DFT results

Task: estimate the the study of a defect in HSE06 (with r2SCAN's lattice and size correction) result for H at an interstitial site (H(i)) in phenakite-type GaLiGeO4.
Answer: formation energy of interstitial H⁺ at the valence band maximum (HSE06, relative to H2 gas) -2.48 eV